Na2BiRuO6 (space group R-3) was studied in r2SCAN, where its magnetization M equals 0.30 μB per atom.